Simulation summary

Calculations on Al3Rh (space group Pm-3m, No. 221) with DFT (PBEsol) yield a volume of the unit cell of 56.77 Å³, a number of atoms in the cell of 4 and a volume per atom of 14.19 Å³. Calculations on Hg3P2Cl2 (space group P-1, No. 2) with HSE06+D3 yield a unit cell volume of 193.8 Å³ and a number of formula units Z of 1.